DFT results

r2SCAN+rVV10 run on trigonal SiO2 (10-10) covered by monoclinic Nb6C5 (11-1) finished: shortest film–substrate distance = 2.19 Å
r2SCAN+rVV10 run on monoclinic BiSe2 (100) covered by hexagonal TiB2 (10-11) finished: shortest film–substrate distance = 1.99 Å, interface dipole (ID) = -0.54 eV
r2SCAN+rVV10 run on tetragonal Sr2TiO4 (001) covered by rutile IrO2 (110) finished: shortest film–substrate distance = 1.96 Å, interface dipole (ID) = 3.32 eV
r2SCAN+rVV10 run on Fm-3m Pt(100) on P4/nmm BiOBr(001), fit 2 finished: shortest film–substrate distance = 2.61 Å, interface dipole (ID) = 1.03 eV
r2SCAN+rVV10 run on cubic CdTe (110) covered by tetragonal Pb2ZrTiO6 (100) [perovskite (110)] finished: shortest film–substrate distance = 2.18 Å
r2SCAN+rVV10 run on Fm-3m Co2FeAl(110) on Fd-3m Mg2GeO4(110) finished: shortest film–substrate distance = 1.83 Å
r2SCAN+rVV10 run on Fd-3m Si(100) on Pnma BiCuS2(001) finished: shortest film–substrate distance = 2.29 Å, interface dipole (ID) = -0.31 eV
r2SCAN+rVV10 run on orthorhombic InS (101) covered by hexagonal Ti2InN (0001) finished: shortest film–substrate distance = 2.40 Å, interface dipole (ID) = 0.320 eV
r2SCAN+rVV10 run on PbFCl-type LaSF (001) covered by orthorhombic Nb3B4 (001) finished: shortest film–substrate distance = 2.47 Å, interface dipole (ID) = -0.34 eV
r2SCAN+rVV10 run on Fm-3m YSe(100) on I-42d ZnGeAs2(100) finished: shortest film–substrate distance = 2.87 Å, interface dipole (ID) = -1.13 eV
r2SCAN+rVV10 run on cubic GaSb (110) covered by hexagonal NiAs (10-10) finished: shortest film–substrate distance = 2.51 Å, interface dipole (ID) = 0.57 eV
r2SCAN+rVV10 run on orthorhombic SrH2 (100) covered by δ-Ni2Si (100) finished: shortest film–substrate distance = 1.51 Å, interface dipole (ID) = 0.902 eV
r2SCAN+rVV10 run on cubic BAs (110) covered by α-W (110) finished: shortest film–substrate distance = 2.16 Å, interface dipole (ID) = 0.142 eV
r2SCAN+rVV10 run on hexagonal SrP (10-10) covered by α-Ta (100) finished: shortest film–substrate distance = 2.43 Å, interface dipole (ID) = 1.61 eV
r2SCAN+rVV10 run on perovskite LaRhO3 (100) covered by cubic TiIr3 (110) finished: shortest film–substrate distance = 1.81 Å, interface dipole (ID) = -0.211 eV
r2SCAN+rVV10 run on tetragonal BaTe3 (001) covered by fcc Cu (100) finished: shortest film–substrate distance = 2.50 Å, interface dipole (ID) = -0.515 eV
r2SCAN+rVV10 run on HfO2 (010) [Pbca] covered by hexagonal Tc (10-11) finished: shortest film–substrate distance = 2.02 Å, interface dipole (ID) = 0.755 eV
r2SCAN+rVV10 run on tetragonal Bi2O2Se (112) covered by α2-Ti3Al (10-10) finished: shortest film–substrate distance = 1.85 Å
r2SCAN+rVV10 run on columbite CaNb2O6 (110) covered by hexagonal Zr (10-10) finished: shortest film–substrate distance = 2.07 Å, interface dipole (ID) = 0.143 eV
r2SCAN+rVV10 run on β-ZrMo2O8 (20-1) covered by hexagonal NiSb (0001) finished: shortest film–substrate distance = 1.80 Å, interface dipole (ID) = -1.39 eV
r2SCAN+rVV10 run on Cmcm ScSi(010) on F-43m AlAs(110) finished: shortest film–substrate distance = 2.55 Å, interface dipole (ID) = -1.89 eV
r2SCAN+rVV10 run on chalcopyrite MgGeAs2 (001) covered by cubic InP (100) finished: shortest cross-interface distance d_min = 2.35 Å
r2SCAN+rVV10 run on P63/mcm Zr5Al3C(0001) on Pm-3m HoRh(111) finished: shortest film–substrate distance = 2.54 Å
r2SCAN+rVV10 run on rhombohedral MnTiO3 (0001) covered by cubic C (111) finished: shortest film–substrate distance = 2.05 Å
r2SCAN+rVV10 run on vacancy-ordered double perovskite Cs2ZrCl6 (110) covered by trigonal ZrTe2 (0001) finished: shortest film–substrate distance = 3.52 Å, interface dipole (ID) = 0.0314 eV
r2SCAN+rVV10 run on tetragonal Rb2HgO2 (001) covered by face-centered cubic Ag (100), fit 2 finished: shortest film–substrate distance = 3.40 Å, interface dipole (ID) = 1.47 eV
r2SCAN+rVV10 run on orthorhombic TlI (010) covered by B2 HoRh (110) finished: shortest film–substrate distance = 2.79 Å, interface dipole (ID) = 0.15 eV
r2SCAN+rVV10 run on tetragonal Ba3In2O6 (001) covered by C49 ZrSi2 (010) finished: shortest film–substrate distance = 1.88 Å
r2SCAN+rVV10 run on cubic ZnS (100) covered by tetragonal Ga2AsP (001) [zincblende (100)], fit 2 finished: shortest cross-interface distance d_min = 2.37 Å
r2SCAN+rVV10 run on orthorhombic Ba3P4 (110) covered by zinc-blende ZnTe (100) finished: shortest film–substrate distance = 2.29 Å